Formula; Space group; System; Functional; Remark; Highest stable charge state q_max [e]; Lowest stable charge state q_min [e]
4H-SiC; P6₃mc; F-on-C substitution paired with a Ga-on-Si substitution; DFT-HSE06; shallow levels aren't counted; 2; 0